Simulation summary

## tetragonal Pt8Ag (space group I4/mmm, no. 139)
DFT (LDA) results
unit-cell volume: 268.8 Å³
number of formula units Z: 2
volume per atom: 14.93 Å³

## tetragonal ScCuOS (space group P4/nmm, no. 129)
MACE-MPA-0+D3(BJ) (machine-learned potential) results
unit-cell volume: 101.9 Å³
number of formula units Z: 2

## AlB2-type titanium diboride
WC results
unit-cell volume (Z = 1): 25.22 Å³

## cubic BaCaHf2O6 (space group Fm-3m, no. 225)
PET-OMat-S (machine-learned potential) results
unit-cell volume: 572.9 Å³
number of formula units Z: 4
volume per atom: 14.32 Å³

## triclinic Ga7RhO12 (space group P-1, no. 2)
hybrid DFT (HSE06) results
unit-cell volume: 425.6 Å³
number of formula units Z: 2

## cubic Li3ReH6 (space group Fm-3m, no. 225)
SCAN+rVV10 results
unit-cell volume: 345.8 Å³
number of formula units Z: 4
volume per atom: 8.646 Å³

## tetragonal NiCu3 (space group I4/mmm, no. 139)
MEAM (force field) results
unit-cell volume: 185.2 Å³
number of formula units Z: 4
volume per atom: 11.57 Å³

## Na3TaNb2O9 (space group P-3m1)
MACE-MPA-0 (machine-learned potential) results
unit-cell volume (15 atoms): 191.9 Å³
volume per atom: 12.80 Å³